crystal; method; remark; result
CdS0.4375Se0.4375Te0.125/InAs on GaSb(110); HSE06+SOC; this method failed a lab check: barrier for electrons; electron barrier from the first layer into the second -0.353 eV
interface of In0.5625Al0.4375As0.9375P0.0625 with In0.5625Al0.0625Ga0.375As, strained to In0.625Ga0.375As (001); HSE06+SOC; -; "electron barrier from the first layer into the second -0.433 eV; hole barrier from the first layer into the second -0.210 eV; calculated first layer's gap 1.28 eV; calculated second layer's gap 0.641 eV"
interface of KTaO3 with CaSnO3, strained to KNbO3 (001); a dielectric-dependent hybrid+SOC; this method failed a lab check: barrier for electrons; electron barrier from the first layer into the second 0.418 eV
interface of GaN with AlGaN (37.5% Al), strained to AlN (0001); HSE06+SOC; -; "electron barrier from the first layer into the second 0.452 eV; calculated first layer's gap 3.325 eV; calculated second layer's gap 4.133 eV"
β-Al0.75Ga1.25O3/β-Al1.5Ga0.5O3 on β-Al0.75Ga1.25O3(−201); a dielectric-dependent hybrid+SOC; -; "electron barrier from the first layer into the second 0.653 eV; calculated first layer's gap 5.946 eV; calculated second layer's gap 6.859 eV"
interface of InAsP (93.75% P) with GaPSb (62.5% Sb), strained to InP (001); HSE06+SOC; -; "electron barrier from the first layer into the second 0.434 eV; hole barrier from the first layer into the second -0.764 eV; calculated first layer's gap 1.309 eV; calculated second layer's gap 0.979 eV"
GaAs/AlAs0.875Sb0.125 on AlP0.625Sb0.375(001); HSE06+SOC; -; "electron barrier from the first layer into the second 0.223 eV; hole barrier from the first layer into the second 0.401 eV; calculated first layer's gap 1.117 eV; calculated second layer's gap 1.741 eV"
InP/In0.75Al0.25P on In0.8125Al0.1875P(001); HSE06+SOC; -; "electron barrier from the first layer into the second 0.342 eV; hole barrier from the first layer into the second 0.171 eV; calculated first layer's gap 1.405 eV; calculated second layer's gap 1.918 eV"
ZnSe/Zn0.375Cd0.625S0.75Se0.25 on GaAs(001); HSE06+SOC; -; "electron barrier from the first layer into the second -0.567 eV; hole barrier from the first layer into the second 0.381 eV; calculated first layer's gap 2.318 eV; calculated second layer's gap 2.132 eV"
Zn0.125Cd0.875Te/Cd0.125Mg0.875Te on Zn0.25Cd0.75Te(001); HSE06+SOC; -; "electron barrier from the first layer into the second 0.773 eV; hole barrier from the first layer into the second 0.635 eV; calculated first layer's gap 1.30 eV; calculated second layer's gap 2.71 eV"
interface of MgZnO (12.5% Mg) with ZnO, strained to GaN (0001); HSE06+SOC; -; "electron barrier from the first layer into the second -0.162 eV; calculated first layer's gap 2.728 eV; calculated second layer's gap 2.459 eV"
In0.6875Ga0.3125As/AlAs0.8125Sb0.1875 on In0.25Ga0.75As(001); HSE06+SOC; -; "electron barrier from the first layer into the second 0.739 eV; hole barrier from the first layer into the second 0.404 eV; calculated first layer's gap 0.505 eV; calculated second layer's gap 1.65 eV"